ScSiTe$_3$ (R-3) (temperature: 600, bands: hse06, carriers: electrons, doping: 19) was studied in AMSET without the carriers' screening of phonons (r2SCAN's bands fitted to HSE06's, with spin-orbit coupling), where its Seebeck coefficient calculated with AMSET at 600 K and an electron concentration of 10¹⁹ cm⁻³ equals -460 uV/K, its AMSET power factor at 600 K and optimal electron doping equals 21.0 μW/(cm K²), its maximum n-type power factor along the best axis at 600 K (AMSET) equals 31.5 μW/(cm K²), its best-to-worst-axis S²σ ratio at 600 K from AMSET, at the electron concentration that maximizes the best-axis S²σ equals 632.2 and its peak dimensionless figure of merit for electron carriers at 600 K with an assumed phonon thermal conductivity κ$_{ph}$ equals 0.86.